Simulation summary

Task: estimate the DFT-PBE result for hexagonal GaIrZr (No. 189).
Answer: volume of the unit cell 156.8 Å³ and number of formula units Z 3

Q: What does DFT-PBEsol give for hexagonal PbSe (No. 194)?
A: The volume of the unit cell is 115.1 Å³ and the number of atoms in the cell is 4.

Task: estimate the DFT-PBEsol result for BaYB2O6 (R-3).
Answer: volume of the unit cell (hexagonal axes, 30 atoms) 423.2 Å³

Task: estimate the DFT (r2SCAN) result for tetragonal CdCu2GeTe4 (No. 82).
Answer: volume of the unit cell (Z = 2) 460.0 Å³

Task: estimate the r2SCAN+D4 result for HfZrN2I2 (Pmm2).
Answer: volume of the unit cell (6 atoms) 146.3 Å³

Q: What does r2SCAN+rVV10 give for monoclinic HfRb2Te3 (No. 14)?
A: The volume of the unit cell (Z = 4) is 910.6 Å³ and the volume per atom is 37.94 Å³.

Q: What does SevenNet-l3i5 (machine-learned potential) give for monoclinic CoGe?
A: The volume of the unit cell (Z = 8) is 214.8 Å³.

Q: What does TM give for cubic FeV3 (No. 223)?
A: The volume of the unit cell is 99.03 Å³ and the number of formula units Z is 2.

Task: estimate the DFT (r2SCAN) result for Sc5PSe5 (C2/m).
Answer: volume of the unit cell 474.3 Å³, number of formula units Z 2 and volume per atom 21.56 Å³

Q: What does hybrid DFT (HSE06) give for Sr2BeN2 (I4/mmm)?
A: The volume of the unit cell is 171.4 Å³ and the number of atoms in the cell is 10.

Task: estimate the DFT-PBEsol result for La3MnN (P4/mmm).
Answer: volume of the unit cell 113.4 Å³ and number of atoms in the cell 5

Q: What does DFT-PBE give for trigonal TiZr2Pb2BaO9 (No. 156)?
A: The volume of the unit cell is 213.0 Å³, the number of atoms in the cell is 15 and the volume per atom is 14.20 Å³.

Task: estimate the DFT-PBEsol result for Pb4HgSe5 (I4/mmm).
Answer: volume of the unit cell (Z = 2) 548.4 Å³ and volume per atom 27.42 Å³

Task: estimate the DFT (r2SCAN) result for monoclinic Sn3RhBa3 (No. 12).
Answer: volume of the unit cell 958.2 Å³, number of formula units Z 4 and volume per atom 34.22 Å³

Q: What does HSE12 give for trigonal Os2BaO6 (No. 162)?
A: The volume of the unit cell (9 atoms) is 134.5 Å³ and the volume per atom is 14.95 Å³.

Q: What does r2SCAN+rVV10 give for trigonal TaBiS2 (No. 164)?
A: The volume of the unit cell is 175.8 Å³ and the number of atoms in the cell is 8.

Q: What does DFT (r2SCAN) give for orthorhombic Zn2Cd2STe3 (No. 25)?
A: The volume of the unit cell is 233.7 Å³ and the number of formula units Z is 1.

Task: estimate the hybrid DFT (HSE06) result for rhombohedral Ti2NP (No. 160).
Answer: volume of the unit cell (hexagonal axes, Z = 3) 142.8 Å³

Q: What does DFT (r2SCAN) give for Zr5Pt (Cm)?
A: The volume of the unit cell is 264.5 Å³ and the number of formula units Z is 2.

Q: What does PET-OMat-S (machine-learned potential) give for trigonal SrSiV2O8 (No. 147)?
A: The volume of the unit cell (12 atoms) is 167.5 Å³ and the volume per atom is 13.96 Å³.

Task: estimate the optPBE-vdW result for orthorhombic Bi4Mg2CaBa (No. 74).
Answer: volume of the unit cell 1055 Å³, number of formula units Z 4 and volume per atom 32.98 Å³

Q: What does SOGGA11 give for tetragonal ZrScS (No. 129)?
A: The volume of the unit cell (Z = 2) is 124.7 Å³.

Q: What does MACE-MPA-0 (machine-learned potential) give for rhombohedral GaCuNiLa (No. 160)?
A: The volume of the unit cell (hexagonal axes) is 229.6 Å³ and the number of atoms in the cell is 12.

Q: What does DFT-PBE give for ScInGaAlN4 (P2/m)?
A: The volume of the unit cell is 85.23 Å³ and the number of formula units Z is 1.